Calculated properties

formula & symmetry & method & result \\
\hline
Ba(AsF6)2 & P1 & r2SCAN+rVV10 & unit cell volume (Z = 1) 211.1 Å³ \\
L21-TiNi₂Al & - & PBE & unit cell volume 205.2 Å³; number of formula units Z 4 \\
MoWGe₄ & Cmmm & rev-vdW-DF2 & unit cell volume 188.6 Å³; number of atoms in the cell 12 \\
copper zinc silicon sulfide (Cu₂ZnSiS₄) & Pnma & r2SCAN & unit cell volume 586.2 Å³; number of atoms in the cell 32; volume per atom 18.32 Å³ \\
CdNiPt₂O₆ & Cmmm & r2SCAN & unit cell volume 223.4 Å³; number of formula units Z 2; volume per atom 11.17 Å³ \\
MgAg₂SnS₄ & P4̄2m & r2SCAN & unit cell volume (Z = 1) 190.4 Å³; volume per atom 23.79 Å³ \\
SiSnGe2O8 & Imm2 & PBEsol & unit cell volume 232.9 Å³; number of atoms in the cell 24 \\
TaNbIr₂ & P4/mmm & optB88-vdW & unit cell volume 64.45 Å³; number of formula units Z 1 \\
NaGaTe₂ & C2/m & PBEsol & unit cell volume (Z = 2) 215.1 Å³ \\
MoWFe₆Si₄ & I4/mmm & GAM & unit cell volume 263.1 Å³; number of formula units Z 2 \\
AlCu₃ & Pmmm & PET-OMAD-S (machine-learned potential) & unit cell volume (4 atoms) 48.24 Å³ \\
face-centered cubic strontium & - & r2SCAN & unit cell volume (4 atoms) 227.0 Å³ \\
Zn2CdHgS3Se & Pm & r2SCAN & unit cell volume 185.8 Å³; number of atoms in the cell 8 \\
Ga2As2Se3Te3 & P2/m & r2SCAN+D3(BJ) & unit cell volume 248.6 Å³; number of formula units Z 1 \\
TaPtZn₂ & P4mm & r2SCAN+SOC & unit cell volume (4 atoms) 59.74 Å³; volume per atom 14.93 Å³ \\
LaCuAl₃ & I4mm & r2SCAN & unit cell volume (Z = 2) 196.0 Å³; volume per atom 19.60 Å³ \\